{"compound": "Zn7Sn3", "space_group": "#12", "method": "HSE06", "energy of formation [eV per atom]": 0.13}